Crystal	Symmetry	Method	D(EF) [per eV per atom]
Gd₂SnH₂	I4/mmm, No. 139	r²SCAN	0.088
KAg₂NpBr₈	P1̄, No. 2	r²SCAN+U	0.16
CrPd₂Pt	P4/mmm, No. 123	r²SCAN	1.22
WPt₂Zn	P4/mmm, No. 123	r²SCAN	0.48
Dy₂Tl	Pmmn, No. 59	r²SCAN	0.46
ScPtGa₅	P4/mmm, No. 123	r²SCAN	0.33
La3Cu4P4F2	I4/mmm	r²SCAN	0.18
Ti₃WN₄	Pm3̄m, No. 221	r²SCAN	0.49